a-O-Te (33.3 at.% Te, balance O), substitutional Sb impurity at the Te site (Sb_Te) by HSE06 (remark: this method missed its lab check; a learned potential made the glass; only 2 of 6 sites gave a value) -> std. dev. over sites, vertical level vs. VBM, +1 → 0 0.23 eV, std. dev. over sites, vertical level vs. VBM, -1 → 0 0.23 eV